Simulation summary

crystal & space group & functional & result & lab value \\
\hline
KLiNpBr5 & C2/c & r2SCAN+rVV10 & shortest Li–Br bond length 2.49 Å; shortest Np–Br bond length 2.88 Å; shortest K–Br bond length 3.22 Å & - \\
Ti2GaKO6 & C2/c, no. 15 & DFT-r2SCAN & shortest Ti–O bond length 1.79 Å; shortest Ga–O bond length 1.82 Å; shortest K–O bond length 2.70 Å & - \\
ZnRb2I4 & P2_1/m, no. 11 & r2SCAN+rVV10 & 4p-projected electron count per Rb site in the occupied bands 6.0; normalized first moment of the occupied Rb 4p projected density of states about the VBM -10.02 eV; 3d-projected electron count per Zn site in the occupied bands 10; normalized first moment of the occupied Zn 3d projected density of states about the VBM -6.03 eV; 5p-projected electron count per I site in the occupied bands 5.6; normalized first moment of the occupied I 5p projected density of states about the VBM -1.20 eV & - \\
rock-salt KBr & Fm-3m, no. 225 & r2SCAN+rVV10 & ΔHf -2.0 eV/atom & formation enthalpy = -394 kJ/mol (298 K) \\